compound; space group; theory; result
KMgAuSe2; No. 67; r²SCAN+rVV10; "electron effective mass along the c axis 0.31 m0; me* along b 0.34 m0; electron effective mass along the a axis 0.49 m0"
Rb2PtAuO4; No. 38; r2SCAN meta-GGA; me* along b 17 m0
ferberite (FeWO4); -; r²SCAN+U; "me* along b 2.4 m0; electron effective mass at 8° from the normal to the ab plane 3.8 m0; electron effective mass at 8° from the a axis 7.6 m0"
BaNdCuO2(BO3); No. 100; r2SCAN meta-GGA; "effective mass of conduction electrons within the a–b plane 0.67 m0; electron effective mass along the c axis 41 m0"
CCl3F; No. 61; r²SCAN+rVV10; "electron effective mass along the a axis 1.9 m0; me* along b 3.2 m0; electron effective mass along the c axis 27 m0"
Ag2AmBr8; C2/m; r²SCAN+rVV10; "electron effective mass at 12° from the a axis 5.4 m0; me* along b 7.1 m0"
Tl3Ca2OsO6; C2/m; r2SCAN meta-GGA; "electron effective mass along the a axis 0.16 m0; me* along b 0.90 m0; out-of-plane (⊥ ab) electron effective mass m* 3.4 m0"
Rb3NpS4; P2/c; r²SCAN+rVV10; "electron effective mass along the c axis 1.8 m0; me* along b 8.7 m0"
LaCuMnSe3; No. 11; r2SCAN meta-GGA; "electron effective mass at 4° from the a axis 0.39 m0; me* along b 0.58 m0; electron effective mass at 4° from the normal to the ab plane 2.5 m0"
K2PbVCl6; No. 2; r²SCAN+U+rVV10; "CB effective mass me* at 12° from the a* direction 1.8 m0; effective mass mn* for electrons 10° away from [011] 2.8 m0; effective mass mn* for electrons 14° away from [01−1] 3.6 m0"
BaLaAlTe4; No. 11; r²SCAN+rVV10; "effective mass mn* for electrons 6° away from [10−1] 0.43 m0; me* along b 0.55 m0; effective mass mn* for electrons 8° away from [101] 0.59 m0"
CsTaSBr4; No. 5; r²SCAN+rVV10; "electron effective mass in a direction tilted 7 degrees from the c axis 0.77 m0; CB effective mass me* at 7° from the a* direction 2.8 m0; me* along b 4.8 m0"
NaBr7; No. 2; r²SCAN+rVV10; "electron effective mass in a direction tilted 6 degrees from the c axis 0.32 m0; effective electron mass at 13° to the b* axis 5.4 m0; effective mass mn* for electrons 27° away from [1−10] 14 m0"
CsAgMoCl6; No. 149; r²SCAN+U+rVV10; "effective mass of conduction electrons within the a–b plane 1.1 m0; electron effective mass along the c axis 10 m0"
InAl3(BO3)4; No. 155; r2SCAN meta-GGA; "effective mass of conduction electrons within the a–b plane 0.57 m0; electron effective mass along the c axis 0.65 m0"
Li2PbSiSe3S; No. 8; r2SCAN meta-GGA; "CB effective mass me* at 17° from the a* direction 0.22 m0; me* along b 0.94 m0; electron effective mass in a direction tilted 17 degrees from the c axis 1.1 m0"
Na2PtO3; No. 70; r2SCAN meta-GGA; "electron effective mass along the c axis 1.7 m0; me* along b 1.8 m0; electron effective mass along the a axis 3.0 m0"
C16H30NiO6; P-1; r²SCAN+rVV10; "effective mass mn* for electrons 21° away from [1−10] 10 m0; effective mass mn* for electrons 30° away from [11−1] 19 m0"
RbLiSeO4; No. 173; r2SCAN meta-GGA; "effective mass of conduction electrons within the a–b plane 0.65 m0; electron effective mass along the c axis 0.66 m0"
CsLiGa2H8; No. 148; r2SCAN meta-GGA; "effective mass of conduction electrons within the a–b plane 0.59 m0; electron effective mass along the c axis 0.66 m0"
ZnSiSb2; I-42d; r²SCAN+rVV10; "effective mass of conduction electrons within the a–b plane 0.26 m0; electron effective mass along the c axis 0.21 m0"
Na2ScInSi4O12; No. 5; r2SCAN meta-GGA; "effective mass mn* for electrons 2° away from [10−1] 0.51 m0; electron effective mass perpendicular to that direction 0.52 m0"
C4H12N6O4S2; C2/c; r²SCAN+rVV10; "electron effective mass along the c axis 3.1 m0; me* along b 3.8 m0"
CH4NaO7P2Sm; No. 14; r²SCAN+rVV10; "electron effective mass at 20° from the a axis 0.61 m0; me* along b 0.65 m0; electron effective mass at 20° from the normal to the ab plane 0.66 m0"